Compound & Space group & Case & Theory & Remark & Result \\
\hline
rhombohedral MgSnBr6 & #148 & - & r2SCAN meta-GGA & - & lowest optical phonon at the zone centre (negative if imaginary) 55.55 cm⁻¹; mean electronic relative permittivity 4.447; long-wavelength refractive index (mean over directions) 2.109 \\
Ba2Sr2AsSbI2 & P2/m & on the lattice of Ba2Sr2AsSbBr2 & MACE-MPA-0 (machine-learned potential) & - & lowest optical phonon at the zone centre (negative if imaginary) 27.10 cm⁻¹ \\
rhombohedral InAlPSb & #160 & +2.4% uniaxial strain along [1-100], other dimensions held & r2SCAN meta-GGA & - & lowest optical phonon at the zone centre (negative if imaginary) 34.07 cm⁻¹ \\
orthorhombic Nb2Cu & #69 & - & SevenNet-0 (machine-learned potential) & - & lowest optical phonon at the zone centre (negative if imaginary) 72.29 cm⁻¹ \\
tetragonal NiAg2Si & #139 & - & HSE06 hybrid DFT & - & lowest optical phonon at the zone centre (negative if imaginary) -95.27 cm⁻¹ \\
MgCu4Te2Se3 & P1 & - & PET-OMat-S (machine-learned potential) & - & lowest optical phonon at the zone centre (negative if imaginary) 45.94 cm⁻¹ \\
orthorhombic Ni5AuSn2 & #38 & - & DFT (PBEsol) & - & lowest optical phonon at the zone centre (negative if imaginary) 61.91 cm⁻¹; electron-phonon coupling constant λ 0.196; electrons' mean free path at 300 K 10.01 nm \\
hexagonal Nb4RuAlC2 & #187 & - & PET-OMat-S (machine-learned potential) & - & lowest optical phonon at the zone centre (negative if imaginary) 62.36 cm⁻¹ \\
tetragonal TiPt2Al & #123 & -3% biaxial strain in the (001) plane, other dimensions held & EAM (force field) & doubtful: it relaxed to a cell whose proportions differ from the given one's by over 8% & lowest optical phonon at the zone centre (negative if imaginary) 73.93 cm⁻¹ \\
Ti3CuAl2 & P2/m & - & EAM (force field) & - & lowest optical phonon at the zone centre (negative if imaginary) 66.54 cm⁻¹ \\
hexagonal In2N & #186 & on the lattice of Sc2N & PET-OMAD-S (machine-learned potential) & - & lowest optical phonon at the zone centre (negative if imaginary) 21.45 cm⁻¹ \\
tetragonal Ag2CuSiTe4 & #121 & +3% uniaxial strain along [001], other dimensions held & r2SCAN meta-GGA & - & lowest optical phonon at the zone centre (negative if imaginary) 48.09 cm⁻¹ \\
trigonal In2Al4N3P3 & #156 & - & DFT (PBEsol) & - & lowest optical phonon at the zone centre (negative if imaginary) 50.21 cm⁻¹ \\
MoNiSi2 & Cm & - & DFT (PBEsol) & - & lowest optical phonon at the zone centre (negative if imaginary) 140.8 cm⁻¹ \\
Sr2IrBiO6 & P-1 & - & DFT (PBEsol) & not the ground state & lowest optical phonon at the zone centre (negative if imaginary) 82.70 cm⁻¹ \\
monoclinic BaSr2CaTe4 & #10 & - & r2SCAN meta-GGA & - & lowest optical phonon at the zone centre (negative if imaginary) 48.64 cm⁻¹; mean electronic relative permittivity 5.483; long-wavelength refractive index (mean over directions) 2.342 \\
trigonal NaLiPdF6 & #149 & - & SevenNet-0 (machine-learned potential) & - & lowest optical phonon at the zone centre (negative if imaginary) 110.7 cm⁻¹ \\
orthorhombic RhPt2Zn & #65 & -4.5% biaxial strain in the (001) plane & DFT-LDA & - & lowest optical phonon at the zone centre (negative if imaginary) 73.54 cm⁻¹ \\
tetragonal TiNi6Cd & #123 & - & DFT (PBEsol) & - & lowest optical phonon at the zone centre (negative if imaginary) 120.0 cm⁻¹ \\
Al3B2P3As2 & R3m & - & MACE-MPA-0 (machine-learned potential) & - & lowest optical phonon at the zone centre (negative if imaginary) 64.45 cm⁻¹ \\
BaSrGe & F-43m & on the lattice of BaSrSi & PET-OMAD-S (machine-learned potential) & - & lowest optical phonon at the zone centre (negative if imaginary) 105.0 cm⁻¹ \\
tetragonal Cd3Hg2SeTe4 & #119 & - & SG4 & - & lowest optical phonon at the zone centre (negative if imaginary) 22.02 cm⁻¹ \\
orthorhombic Ag2O3 & #43 & - & DFT (PBEsol) & - & lowest optical phonon at the zone centre (negative if imaginary) 104.8 cm⁻¹; mean lattice thermal conductivity at 300 K 21.72 W/(m K); mean lattice thermal conductivity at 300 K with a single isotope of each element 22.04 W/(m K) \\
rhombohedral Cd4Zn3S6Se & #160 & +0.5% biaxial strain in the (0001) plane & r2SCAN meta-GGA & - & lowest optical phonon at the zone centre (negative if imaginary) 24.37 cm⁻¹ \\
trigonal SrMgCu2Zn2 & #164 & - & DFT (PBEsol) & - & lowest optical phonon at the zone centre (negative if imaginary) 83.73 cm⁻¹ \\
rhombohedral Mg3HgSe2Te2 & #160 & - & DFT (PBEsol) & - & lowest optical phonon at the zone centre (negative if imaginary) 21.03 cm⁻¹ \\
Na2MoF5 & P4/mmm & - & PET-OMat-S (machine-learned potential) & not the ground state & lowest optical phonon at the zone centre (negative if imaginary) -126.1 cm⁻¹ \\
BaEu4Na & P4/mmm & - & r2SCAN meta-GGA & - & lowest optical phonon at the zone centre (negative if imaginary) 23.71 cm⁻¹ \\
monoclinic HfZrS3Se & #6 & -2% uniaxial strain along [001] & r2SCAN+D3(BJ) & - & lowest optical phonon at the zone centre (negative if imaginary) 67.26 cm⁻¹ \\
tetragonal HfZrAg & #107 & - & PET-OMat-S (machine-learned potential) & - & lowest optical phonon at the zone centre (negative if imaginary) 104.6 cm⁻¹ \\
rhombohedral SrCaCl2 & #166 & - & DFT-LDA & - & lowest optical phonon at the zone centre (negative if imaginary) 51.48 cm⁻¹ \\
rhombohedral Mg2SeTe & #166 & at 2 GPa & r2SCAN meta-GGA & - & lowest optical phonon at the zone centre (negative if imaginary) 87.02 cm⁻¹ \\